Computed values

compound  space group  system  method  result
CdSnSbP  I212121  at 300 K  r²SCAN+rVV10  κ_L along a in a single 100 nm grain 2.4 W/(m·K); lattice thermal conductivity κ_L of an individual 100 nm crystallite along the b axis 2.9 W/(m·K); c-axis κ_ph within one 100 nm crystallite 2.0 W/(m·K)
Rb2CuV2O4(PO4)2  P21/c  at 300 K  DFT (r2SCAN)  lattice thermal conductivity κ_L of an individual 100 nm crystallite along the b axis 0.94 W/(m·K); c-axis κ_ph within one 100 nm crystallite 0.91 W/(m·K)
GaAgSiSe4  I-4  600 K  r²SCAN+rVV10  κ_L along a in a single 100 nm grain 0.77 W/(m·K); lattice thermal conductivity κ_L of an individual 100 nm crystallite along the b axis 0.77 W/(m·K); c-axis κ_ph within one 100 nm crystallite 0.82 W/(m·K)
copper molybdate  P-1  600 K  DFT (r2SCAN)  κ_L along a in a single 100 nm grain 1.7 W/(m·K); lattice thermal conductivity κ_L of an individual 100 nm crystallite along the b axis 2.8 W/(m·K); c-axis κ_ph within one 100 nm crystallite 2.2 W/(m·K)
MnGa2Se4  I-4  at 600 K  DFT (r2SCAN)  κ_L along a in a single 100 nm grain 1.7 W/(m·K); lattice thermal conductivity κ_L of an individual 100 nm crystallite along the b axis 1.7 W/(m·K); c-axis κ_ph within one 100 nm crystallite 2.5 W/(m·K)
orthorhombic-I zirconia  Pbca  600 K  DFT (r2SCAN)  κ_L along a in a single 100 nm grain 4.6 W/(m·K); lattice thermal conductivity κ_L of an individual 100 nm crystallite along the b axis 4.2 W/(m·K); c-axis κ_ph within one 100 nm crystallite 3.4 W/(m·K)
ZnCa2AsN  P2_1/m  600 K  DFT (r2SCAN)  κ_L along a in a single 100 nm grain 1.5 W/(m·K); lattice thermal conductivity κ_L of an individual 100 nm crystallite along the b axis 2.2 W/(m·K); c-axis κ_ph within one 100 nm crystallite 1.1 W/(m·K)
ZnTmCsSe3  Cmcm  600 K  r²SCAN+rVV10  κ_L along a in a single 100 nm grain 1.1 W/(m·K); lattice thermal conductivity κ_L of an individual 100 nm crystallite along the b axis 0.31 W/(m·K); c-axis κ_ph within one 100 nm crystallite 0.70 W/(m·K)